DFT results

Task: estimate the r²SCAN+rVV10 result for double perovskite Sr₂CaUO₆.
Answer: net moment per formula unit 0.00 μB

Task: estimate the DFT-r2SCAN result for ZnMo₂O₄ (space group Ima2, orthorhombic).
Answer: total spin moment 0.00 μB per formula unit